Calculated properties

DFT (r2SCAN) run on AgAu14Pd (Amm2, No. 38) finished: unscreened plasma frequency = 6.97 eV, r.m.s. Fermi speed = 11.1 ×10⁵ m/s, electrical resistivity times electron MFP = 11.8 ×10⁻¹⁶ Ω m², minimum unscreened plasma frequency = 6.65 eV, Drude plasma energy (maximum over directions) = 7.26 eV, ρλ product along the best axis = 11.0 ×10⁻¹⁶ Ω m²
r²SCAN+rVV10 run on Mo (110) on polar orthorhombic hafnia-structured ZrO2 (210) (remark: this method failed a lab check: a work of adhesion's change between two substrates) finished: ideal work of separation (W_sep) = 1.72 J/m², work of adhesion (limited to the metal's work of cohesion) = 1.72 J/m², contact angle = 119 degrees
r²SCAN+rVV10 run on monolayer SnS on a Cr (100) electrode (remark: the sheet didn't stay whole) finished: unrelaxed interfacial cleavage energy = 4.603 J/m², contact work function = 4.154 eV, vacuum level change (sheet-covered minus bare surface) = -0.024 eV
r²SCAN+U run on Mg2TaVO6 (R3) finished: electron effective mass in the ab plane = 31 m_0, electron effective mass along c = 8.3 m_0
DFT (r2SCAN) run on HfMg2Pd3 (P4/mmm, No. 123) finished: average QTAIM charge of Mg = 1.58 e, average QTAIM charge of Hf = 1.71 e, average QTAIM charge of Pd = -1.62 e
DFT (r2SCAN) run on Ca2Zn3AlGe4 (P-4m2) finished: rigidity modulus = 27.1 GPa, Young's modulus = 71.8 GPa, Poisson ratio (ν) = 0.32, crystallographic density D_x = 5.05 g/cm³, bulk modulus B = 67.6 GPa, A^U = 2.3
r²SCAN+rVV10 run on C6H6Cl2FeN2S2 (C2/c) finished: formation energy from the elements = -0.2 eV/atom
HSE06 with spin–orbit coupling run on Sn3SeS2 (P-3m1) finished: S_undoped(600 K) = -33 μV/K, S_undoped(900 K) = -17 μV/K
DFT (r2SCAN) run on Cs2Sr(N3)4 (Cmcm) finished: formation energy from the elements = -0.2 eV/atom
DFT (r2SCAN) run on As4CS3Y8 (R-3m, No. 166) finished: average interband ε₂ between 800 and 2500 nm = 3.7
PET-OMAD-S (machine-learned potential) run on CdSb2 (Pna21) finished: minimum optical phonon frequency ω_min at the Γ point (imaginary modes negative) = 12.11 1/cm, mean phonon thermal conductivity κ_ph at a temperature of 300 K = 1.810 W/m·K, lattice thermal conductivity (κ_xx + κ_yy + κ_zz)/3 at room temperature with one isotope per element = 1.815 W/m·K
DFT (r2SCAN) run on C18Mn13Tb10 (I-43m, No. 217) finished: total magnetic moment μ_tot excluding 4f electrons = 5.03 μB per formula unit, magnetisation excluding the 4f contribution = 0.11 T, P(E_F) in % without 4f magnetic moments = -7
DFT (r2SCAN) run on ZrOSe (P4/nmm) finished: convex hull distance ΔE_hull = 58 meV per atom, cohesive energy = 6.29 eV/atom, crystallographic density D_x = 6.86 g/cm³
r²SCAN+rVV10 run on Ca2Cu3Ga4Ni (P-4m2, No. 115) finished: formation energy from the elements = -0.4 eV/atom
DFT (r2SCAN) run on potassium metagallate (Pbca, No. 61) finished: convex hull distance ΔE_hull = 0.0 meV per atom, cohesive energy = 4.39 eV/atom, crystallographic density D_x = 3.89 g/cm³; vs measured: density 3.78 g/cm³
DFT (r2SCAN) run on zinc hydrogen sulfate (P21/c, No. 14) finished: slope of E_g versus pressure = 125 meV/GPa, calculated band gap volume deformation potential = -4.31 eV, calculated V(∂E_g^dir/∂V) = -4.31 eV, bulk modulus B = 34.4 GPa
r²SCAN+D3(BJ) run on HfSeTe (P3m1), +3.6% uniaxial strain along [11-20], other dimensions held finished: minimum optical phonon frequency ω_min at the Γ point (imaginary modes negative) = 15.11 1/cm
r²SCAN+rVV10 run on RbK2TlI4 (P2/m) finished: rms displacement of Rb along the a axis at 298 K = 0.192 angstrom, RMS atomic displacement (Rb, b axis, 298 K) = 0.180 angstrom, root-mean-square displacement of rubidium along the c axis at 298 K = 0.183 angstrom, rms displacement of K along the a axis at 298 K = 0.190 angstrom, RMS atomic displacement (K, b axis, 298 K) = 0.181 angstrom, root-mean-square displacement of potassium along the c axis at 298 K = 0.193 angstrom
DFT (r2SCAN) run on Ag2F5Sc (Pnma, No. 62) finished: volume = 13 Å³ per atom
r²SCAN with spin–orbit coupling run on Ba3SSe2 (P-3m1, No. 164), n-type carriers finished: thermoelectric power at 600 K and a carrier density of 1e+18 cm⁻³ = -590 μV/K, thermoelectric power at 600 K and a carrier density of 1e+19 cm⁻³ = -392 μV/K, thermoelectric power at 600 K and a carrier density of 1e+20 cm⁻³ = -203 μV/K, thermoelectric power at 600 K and a carrier density of 1e+21 cm⁻³ = -63 μV/K
r²SCAN+rVV10 run on Cs6HI3Cl2 (C2/m) finished: conduction-band density-of-states effective mass = 1.5 m_0, conduction band effective density of states N_c at room temperature = 4.7e+19 cm^-3, CB1–CB2 separation = 0.17 eV, m_h = 22 m_0, hole density-of-states effective mass = 13 m_0, N_V (300 K) = 1.1e+21 cm^-3
r²SCAN+rVV10 with HSE06 band edges run on Zn (0001) deposited on Li2Te (111) (remark: this method failed a lab check: a barrier's change between two metals on one substrate) finished: n-SBH = 1.44 eV, p-SBH = 1.48 eV
DFT (r2SCAN) run on Ga8In (I4/mmm, No. 139) (remark: elastically unstable) finished: elastic tensor component C11 = 70.2 GPa, elastic tensor component C12 = 41.6 GPa, elastic tensor component C13 = 56.1 GPa, elastic tensor component C33 = 45.3 GPa, elastic tensor component C44 = -5.0 GPa, elastic tensor component C66 = 13.5 GPa
r²SCAN+rVV10 run on Bi2PdY6 (P-62m, No. 189) finished: density of states at the Fermi level = 0.59 per eV per atom